Simulation summary

At the r2SCAN+rVV10 level, P63/mmc Ti(0001) on Pm-3m Ca3BiN(100), fit 2 (remark: this method failed a lab check: work of separation) shows a work of separation (WoS) of 2.17 J m⁻².